First-principles data

DFT-r2SCAN gives Sn₂IF₃(010) surface in Cmcm (a half-occupied layer of I termination above 2 Sn) a theoretical surface bandgap Eg of 2.81 eV.